First-principles data

Calculations on a (101)-oriented Ca4La2As3O2 surface in I4/mmm, No. 139 (4.4 Å film) with r2SCAN yield a density of states N(E) averaged over approximately E_F ± 0.2 eV of 0.667 states/eV per atom.